Calculated properties

* cubic Gd4IrCd (space group F-43m), 155Gd Mössbauer spectrum: r2SCAN meta-GGA mean IS (vs. SmPd3 source) 0.11 mm/s
* Gd3Si2S8Br (space group C2/c), 155Gd Mössbauer spectrum: r2SCAN meta-GGA mean IS (vs. SmPd3 source) 0.63 mm/s
* cubic Gd16Ir4In4O (space group F-43m), 155Gd Mössbauer spectrum: r2SCAN meta-GGA mean IS (vs. SmPd3 source) 0.17 mm/s